{"formula": "hexagonal MgZnGa", "sg": "P63/mmc", "xc": "vdW-DF3-opt1", "cell volume [Å³]": 103.7, "number of atoms in the cell": 6}
{"formula": "tetragonal LuVGe", "sg": "I4/mmm", "xc": "DFT-PBE", "cell volume [Å³]": 224.0, "number of formula units Z": 4}